Computed values

## RbMgVO4 in F-43m
r2SCAN + SOC results
spin splitting ΔE$_{VB}$: 0.00 meV
spin splitting Δ$_{CB}$: 0.00 meV